Calculated properties

r2SCAN with HSE06 band edges gives Zn on Se's site in zinc-blende ZnSe (F-43m) an emission FWHM at 300 K for hole capture in charge state +1 of 0.40 eV.
r2SCAN with HSE06 band edges gives substitutional N on the O site (NO) in WSc<sub>6</sub>O<sub>12</sub> (R-3, no. 148) (site 18f at 0.02 0.18 0.88) (remark: further charges may be stable) a FWHM at 300 K of the luminescence from electron capture by a centre of charge 0 of 0.78 eV.
r2SCAN with HSE06 band edges predicts that a vacancy on the Mg sublattice (VMg) in Mg<sub>6</sub>GeO<sub>8</sub> (Fm-3m, no. 225) has a FWHM at 300 K of the luminescence from electron capture by a centre of charge -1 of 0.76 eV.
r2SCAN+rVV10 with HSE06 band edges gives interstitial Na in Na3DyCl6 (P21/c) (remark: further charges may be stable) an emission FWHM at 300 K for hole capture in charge state 0 of 0.57 eV.
r2SCAN with HSE06 band edges predicts that S on the Zn site (SZn) in Zn<sub>3</sub>TeS<sub>2</sub> (Cc, no. 9) (site 4a at 0.04 0.4 0.03) has a FWHM at 300 K of the luminescence from electron capture by a centre of charge -1 of 0.31 eV.
r2SCAN with HSE06 band edges gives Eu on Sr's site in Sr2TeF2 (I4/mmm) a FWHM at 300 K of the luminescence from electron capture by a centre of charge +1 of 0.33 eV.